{"formula": "Cd2I3Cl3", "sg": "C2", "xc": "N12", "conduction-band effective mass [m0]": 1.14}
{"formula": "Pu3NpRb4O12", "sg": "Immm", "xc": "r²SCAN", "conduction-band effective mass [m0]": 6.00}
{"formula": "Sc2Sr2O5", "sg": "C2/m", "xc": "GGA-PBEsol", "conduction-band effective mass [m0]": 0.89}
{"formula": "AlNaSe2", "sg": "I-42d", "case": "in the AgAlSe2 lattice", "xc": "mBEEF", "conduction-band effective mass [m0]": 0.29}